DFT results

Calculations on CaOsO₄ (No. 88) with PBEsol+SOC yield a magnetization M of 0.00 Bohr magnetons per atom.
Calculations on CuTa₂O₆ (No. 136) with PBEsol yield a magnetization M of 0.11 Bohr magnetons per atom.
With r2SCAN+rVV10, we obtain for Nd₂(XeF₂)₅(AsF₆)₆ (No. 12) (remark: 4f moments left out) a magnetization M of 0.00 Bohr magnetons per atom.
Calculations on Au2UTe6 (C2/m) with r2SCAN+rVV10 (remark: the magnetic order is undecided) yield a magnetization M of 0.00 Bohr magnetons per atom.
Calculations on Fe13Ti7O30 (P1) with r2SCAN+U yield a magnetization M of 0.08 Bohr magnetons per atom.
Calculations on FePtPdCu (No. 216) with LDA yield a magnetization M of 0.92 Bohr magnetons per atom.
Calculations on Na2Cu(SO4)2·2H2O (P21/c) with r2SCAN+U yield a magnetization M of 0.05 Bohr magnetons per atom.
With r2SCAN, we obtain for CaInF₃ (No. 160) a magnetization M of 0.00 Bohr magnetons per atom.
With PBEsol+U, we obtain for the ReCr₂O₆ (100) surface (No. 136) (d_slab = 9.0 Å) a magnetization M of 0.78 Bohr magnetons per atom.
With r2SCAN, we obtain for TaMnPd6 (P4/mmm) (at 10 GPa) a magnetization M of 0.58 Bohr magnetons per atom.
With r2SCAN+rVV10, we obtain for AgRh₂Ir₃Sb₄Te₂Se₆ (No. 2) a magnetization M of 0.00 Bohr magnetons per atom.
Calculations on Rb3Li2PuF9 (P-3m1) with r2SCAN yield a magnetization M of 0.27 Bohr magnetons per atom.
Calculations on NaSrAlH₂F₄ (No. 143) with r2SCAN+rVV10 yield a magnetization M of 0.00 Bohr magnetons per atom.
Calculations on Ba₄SnIr₂O₁₂ (No. 166) with r2SCAN (remark: the magnetic order is undecided) yield a magnetization M of 0.00 Bohr magnetons per atom.
Calculations on Ba₅Ru₂O₉Cl₂ (No. 194) with r2SCAN yield a magnetization M of 0.00 Bohr magnetons per atom.
With r2SCAN, we obtain for Y₅In₃Al (No. 193) a magnetization M of 0.09 Bohr magnetons per atom.
Calculations on LuCoP (No. 62) with r2SCAN yield a magnetization M of 0.32 Bohr magnetons per atom.
With r2SCAN, we obtain for Y₃ZnGe₃ (No. 12) a magnetization M of 0.05 Bohr magnetons per atom.
With r2SCAN, we obtain for Mg₄Te₃Se (No. 221) a magnetization M of 0.00 Bohr magnetons per atom.
With r2SCAN, we obtain for HfW₈ (No. 139) a magnetization M of 0.00 Bohr magnetons per atom.
With r2SCAN+U, we obtain for Na₂PuBr₅ (No. 63) a magnetization M of 0.62 Bohr magnetons per atom.
With r2SCAN, we obtain for Ti₂TaPtN (No. 123) a magnetization M of 0.19 Bohr magnetons per atom.
With r2SCAN, we obtain for TiPdIn₂ (No. 123) a magnetization M of 0.00 Bohr magnetons per atom.
With r2SCAN+U, we obtain for MgFeGaO₄ (No. 74) a magnetization M of 0.00 Bohr magnetons per atom.